{"compound": "Mn₂PtNi₉", "space_group": "P4/mmm", "method": "GGA-PBEsol", "remark": "another spin order may be lower", "net moment per formula unit [μB]": 11.04}
{"compound": "Ca₃MnTa₃N₈", "space_group": "R3̄m", "method": "r²SCAN", "net moment per formula unit [μB]": 0.00}
{"compound": "RuCuZn2", "space_group": "Cmcm", "method": "r²SCAN", "net moment per formula unit [μB]": 0.00}
{"compound": "Ba2NiF6", "space_group": "P-3m1", "method": "r²SCAN", "remark": "other calculations of this phase find no net moment", "net moment per formula unit [μB]": 2.00}
{"compound": "Mn₅Ga₂B₂", "space_group": "Cmce", "method": "r²SCAN", "net moment per formula unit [μB]": 0.00}
{"compound": "LiZrPt2", "space_group": "P4/mmm", "method": "r²SCAN", "net moment per formula unit [μB]": 0.00}
{"compound": "Na₃VO₄·3H₂O", "space_group": "R3", "method": "r²SCAN+U+rVV10", "net moment per formula unit [μB]": 0.00}
{"compound": "Li₉Mn₄Ti₃O₁₆", "space_group": "P1̄", "method": "r²SCAN", "remark": "the magnetic order is undecided", "net moment per formula unit [μB]": 7.93}
{"compound": "chromium(III) selenide", "space_group": "R3̄", "method": "HSE", "net moment per formula unit [μB]": 0.00}
{"compound": "beryllium hydroxide", "space_group": "P2₁2₁2₁", "method": "r²SCAN", "net moment per formula unit [μB]": 0.00}
{"compound": "CaLa2RhO6", "space_group": "R-3", "method": "vdW-DF-cx", "remark": "another spin order may be lower", "net moment per formula unit [μB]": 0.98}
{"compound": "Dy3GaTe2", "space_group": "Immm", "method": "r²SCAN", "remark": "4f moments left out", "net moment per formula unit [μB]": 0.00}
{"compound": "PbLa₂S₄", "space_group": "I4̄2d", "method": "r²SCAN+rVV10", "net moment per formula unit [μB]": 0.00}
{"compound": "BiAl(BO₃)₂", "space_group": "C2", "method": "r²SCAN", "net moment per formula unit [μB]": 0.00}
{"compound": "CsNaCl2", "space_group": "R-3m", "method": "GGA-PBE", "net moment per formula unit [μB]": 0.00}
{"compound": "matlockite-type BaClF", "space_group": "P4/nmm", "method": "vdW-DF-cx", "net moment per formula unit [μB]": 0.00}